Ca3Al2N4 in Pnna, orthorhombic | r2SCAN shifted to the HSE06 gap | long-wavelength limit of the optical refractive index n_∞ 2.17 | high-frequency dielectric constant 4.72 | refractive index at 589 nm 2.25 | zero-frequency electronic birefringence Δn(0) 0.031 | birefringence at 589 nm 0.039 | Abbe number V_d 20
Ca4Ti4O11 in P1 | r2SCAN+U shifted to the HSE06 gap | long-wavelength limit of the optical refractive index n_∞ 2.46 | high-frequency dielectric constant 6.06 | refractive index at 589 nm 2.47 | zero-frequency electronic birefringence Δn(0) 0.125 | birefringence at 589 nm 0.768 | photon energy at which the direct absorption coefficient reaches 1 μm⁻¹ 1.12 eV
Ho5V2O12 in P-1 | r2SCAN+U shifted to the HSE06 gap | long-wavelength limit of the optical refractive index n_∞ 2.27 | high-frequency dielectric constant 5.14 | zero-frequency electronic birefringence Δn(0) 0.394 | birefringence at 589 nm 2.371 | photon energy at which the direct absorption coefficient reaches 1 μm⁻¹ 1.80 eV
Na2LaSbS4 in Imma, orthorhombic | r2SCAN shifted to the HSE06 gap | long-wavelength limit of the optical refractive index n_∞ 2.63 | high-frequency dielectric constant 6.91 | refractive index at 589 nm 2.92 | zero-frequency electronic birefringence Δn(0) 0.079 | birefringence at 589 nm 0.137 | photon energy at which the direct absorption coefficient reaches 1 μm⁻¹ 2.65 eV
Fr2Li2P2S6 in C2/m, monoclinic | r2SCAN+rVV10 shifted to the HSE06 gap | long-wavelength limit of the optical refractive index n_∞ 2.00 | high-frequency dielectric constant 4.00 | refractive index at 589 nm 2.06 | zero-frequency electronic birefringence Δn(0) 0.097 | birefringence at 589 nm 0.104 | Abbe number V_d 22
MnAuPaO6 in P42nm | r2SCAN+U shifted to the HSE06 gap | long-wavelength limit of the optical refractive index n_∞ 3.07 | high-frequency dielectric constant 9.42 | refractive index at 589 nm 2.40 | zero-frequency electronic birefringence Δn(0) 0.055 | birefringence at 589 nm 0.512 | photon energy at which the direct absorption coefficient reaches 1 μm⁻¹ 1.13 eV
Ti2V2O7 in P1 | r2SCAN+U shifted to the HSE06 gap | long-wavelength limit of the optical refractive index n_∞ 2.44 | high-frequency dielectric constant 5.97 | refractive index at 589 nm 3.14 | zero-frequency electronic birefringence Δn(0) 0.896 | birefringence at 589 nm 2.150 | photon energy at which the direct absorption coefficient reaches 1 μm⁻¹ 2.24 eV
FrPbF3 in R3c | r2SCAN shifted to the HSE06 gap | long-wavelength limit of the optical refractive index n_∞ 1.72 | high-frequency dielectric constant 2.97 | refractive index at 589 nm 1.76 | zero-frequency electronic birefringence Δn(0) 0.004 | birefringence at 589 nm 0.003 | Abbe number V_d 30